compound  space group  functional  volume [Å3/atom]
Ni9Ga2Sn  P4/mmm  DFT (r2SCAN)  11.6
La2Fe4SnGe3  Amm2, orthorhombic  DFT-PBEsol  17.7